First-principles data

Compound & Space group & System & Method & Theoretical band gap E_g [eV] \\
\hline
LuBaP2O8 & #164 & -2% equibiaxial strain in (0001) & HSE & 0.00 \\